Calculated properties

With r2SCAN, harmonic, at constant volume, we obtain for HfO₂ (hafnia) [R3̄, no. 148] a molar heat capacity at constant volume at 298 K (harmonic, r²SCAN) of 56.7 J/(mol K). When HfO2 (phase not stated) is measured, the heat capacity is 60.3 J/(mol K) (298 K). Calculations on VW [Pm3̄m, no. 221] with r2SCAN, harmonic, at constant volume yield a molar heat capacity at constant volume at 298 K (harmonic, r²SCAN) of 45.6 J/(mol K). Calculations on Na₂Sn₃O₇ [Pnma, no. 62] with r2SCAN, harmonic, at constant volume yield a molar heat capacity at constant volume at 298 K (harmonic, r²SCAN) of 234 J/(mol K). With r2SCAN+rVV10, harmonic, at constant volume, we obtain for HfGe₂MoTe₃O₂F₁₆ [C2, no. 5] a molar heat capacity at constant volume at 298 K (harmonic, r²SCAN) of 510 J/(mol K). Calculations on YCu2ScTe4 [P2/m] with r2SCAN, harmonic, at constant volume yield a molar heat capacity at constant volume at 298 K (harmonic, r²SCAN) of 193.6 J/(mol K). With r2SCAN+rVV10, harmonic, at constant volume, we obtain for Ca3Al3N5 [P-1] a molar heat capacity at constant volume at 298 K (harmonic, r²SCAN) of 196 J/(mol K). With r2SCAN+rVV10, harmonic, at constant volume, we obtain for TaTe₄ (tantalum tetratelluride) [P4/ncc, no. 130] a molar heat capacity at constant volume at 298 K (harmonic, r²SCAN) of 121.0 J/(mol K). With r2SCAN, harmonic, at constant volume, we obtain for YInS₃ [P2₁2₁2₁, no. 19] (element: In) a molar heat capacity at constant volume at 298 K (harmonic, r²SCAN) of 115.0 J/(mol K). With r2SCAN, harmonic, at constant volume, we obtain for Sc2OSe2 [Pnma] a molar heat capacity at constant volume at 298 K (harmonic, r²SCAN) of 110.0 J/(mol K). Calculations on Zr₂BeGeTe [P6̄m2, no. 187] (element: Ge) with r2SCAN+rVV10, harmonic, at constant volume yield a molar heat capacity at constant volume at 298 K (harmonic, r²SCAN) of 108.5 J/(mol K). With r2SCAN, harmonic, at constant volume, we obtain for Zn₂OS [I4̄2d, no. 122] a molar heat capacity at constant volume at 298 K (harmonic, r²SCAN) of 85.6 J/(mol K). Calculations on foordite (tin niobate) (SnNb2O6) (element: Sn) with r2SCAN, harmonic, at constant volume yield a molar heat capacity at constant volume at 298 K (harmonic, r²SCAN) of 174.6 J/(mol K). Calculations on Sc15VRu8OsPt7 [Cm] (element: V) with r2SCAN, harmonic, at constant volume yield a molar heat capacity at constant volume at 298 K (harmonic, r²SCAN) of 742 J/(mol K). Calculations on AgGaTe2 [I-42d] with r2SCAN+rVV10, harmonic, at constant volume yield a molar heat capacity at constant volume at 298 K (harmonic, r²SCAN) of 96.4 J/(mol K). Calculations on SrZrGeO₅ [C2/c, no. 15] (element: Sr) with r2SCAN, harmonic, at constant volume yield a molar heat capacity at constant volume at 298 K (harmonic, r²SCAN) of 152.8 J/(mol K). Calculations on LuTaP2 [P63/mmc] with r2SCAN, harmonic, at constant volume yield a molar heat capacity at constant volume at 298 K (harmonic, r²SCAN) of 88.4 J/(mol K).